Calculated properties

[r2SCAN meta-GGA] K2Pt2Ge in C2221: volume of the conventional unit cell (20 atoms) = 493.6 Å³
[DFT-LDA] BaSrZnF6 in Imm2: unit cell volume = 258.1 Å³, number of atoms in the cell = 18, volume per atom = 14.34 Å³
[DFT (PBE)] ErRuNiSi2 in I-4m2: conventional cell volume = 158.2 Å³, number of atoms in the cell = 10, volume per atom = 15.82 Å³
[r2SCAN meta-GGA] MnFe2Ga in P4/mmm (remark: doubtful): cell volume (4 atoms) = 50.46 Å³, volume per atom = 12.61 Å³
[PET-OMat-S (machine-learned potential)] W2IrCu in Pmm2: unit cell volume = 58.75 Å³, number of atoms in the cell = 4
[r2SCAN meta-GGA] HfCuSiAs in P4/nmm: unit cell volume (Z = 2) = 126.9 Å³
[r²SCAN+rVV10] LaCrF6 in Fm-3m: unit cell volume = 603.7 Å³, number of formula units Z = 4, volume per atom = 18.86 Å³
[TPSS] AgAl in P42/mmc: cell volume V = 131.4 Å³, number of formula units Z = 4
[r²SCAN+rVV10] USe2O7 in P-1: conventional cell volume = 666.8 Å³, number of formula units Z = 4
[r2SCAN meta-GGA] Nb3Fe in Pm-3n: unit cell volume (Z = 2) = 132.7 Å³, volume per atom = 16.59 Å³
[PET-OMat-S (machine-learned potential)] HfRuGe in Pnma: unit cell volume (Z = 4) = 200.2 Å³
[mBEEF] In4AlPSb4 in R3m: cell volume (hexagonal axes) = 959.3 Å³, number of formula units Z = 3
[r2SCAN meta-GGA] Nb2CoIrSi2 in P-4m2: volume of the unit cell (Z = 2) = 191.9 Å³, volume per atom = 15.99 Å³
[DFT (PBEsol)] Ba3Tl2O6 in I4/mmm: volume of the unit cell (22 atoms) = 397.9 Å³
[r²SCAN+SOC] KBaMo6S6 in P-6: unit-cell volume = 292.8 Å³, number of formula units Z = 1, volume per atom = 20.91 Å³
[r2SCAN meta-GGA] Fe4As in R-3m: conventional cell volume (hexagonal axes) = 182.6 Å³, number of formula units Z = 3